{"formula": "monoclinic Cs2AuPO4", "sg": "#9", "xc": "r2SCAN", "cell volume V [Å³]": 739.8, "number of atoms in the cell": 32, "volume per atom [Å³]": 23.12}
{"formula": "tetragonal Ba2Bi", "sg": "#139", "xc": "PBEsol", "cell volume V (Z = 4) [Å³]": 514.3}
{"formula": "monoclinic LuNbSe4", "sg": "#15", "xc": "r2SCAN", "cell volume V (Z = 4) [Å³]": 581.4}
{"formula": "C6H8O3", "sg": "P21/c", "xc": "r2SCAN+rVV10", "cell volume V (Z = 4) [Å³]": 553.5}
{"formula": "tetragonal Tl4CdI6", "sg": "#128", "xc": "r2SCAN+D3", "cell volume V (Z = 2) [Å³]": 815.5}
{"formula": "cubic La4As3", "sg": "#220", "xc": "PET-OMat-S (machine-learned potential)", "cell volume V (Z = 4) [Å³]": 783.9}
{"formula": "CsSrCl3", "sg": "P4/mbm", "xc": "BEEF-vdW", "cell volume V (10 atoms) [Å³]": 376.9}
{"formula": "orthorhombic CsLi2Bi", "sg": "#59", "xc": "rMS-RPBEl", "cell volume V [Å³]": 285.7, "number of atoms in the cell": 8}
{"formula": "monoclinic Cu3In2GaS6", "sg": "#5", "xc": "HSE06", "cell volume V (Z = 4) [Å³]": 990.7}
{"formula": "tetragonal Na2SrUS4", "sg": "#119", "xc": "r2SCAN", "cell volume V [Å³]": 393.0, "number of atoms in the cell": 16, "volume per atom [Å³]": 24.56}
{"formula": "orthorhombic Li3Ti3Ir3Sn2Si", "sg": "#44", "xc": "AM05", "cell volume V [Å³]": 346.9, "number of formula units Z": 2, "volume per atom [Å³]": 14.45}
{"formula": "monoclinic ZrWS5", "sg": "#7", "xc": "r2SCAN+rVV10", "cell volume V (70 atoms) [Å³]": 1413}
{"formula": "rhombohedral AlNi", "sg": "#166", "xc": "PBEsol", "cell volume V (hexagonal axes) [Å³]": 73.11, "number of atoms in the cell": 6}
{"formula": "cubic TaAlF6", "sg": "#225", "xc": "SevenNet-l3i5 (machine-learned potential)", "cell volume V [Å³]": 795.2, "number of formula units Z": 4}
{"formula": "Mg30FeCrO32", "sg": "Pmmm", "xc": "r2SCAN+U", "cell volume V (64 atoms) [Å³]": 599.7, "volume per atom [Å³]": 9.370}
{"formula": "orthorhombic La2Ga3Ge", "sg": "#25", "xc": "r2SCAN", "cell volume V [Å³]": 141.1, "number of formula units Z": 1, "volume per atom [Å³]": 23.52}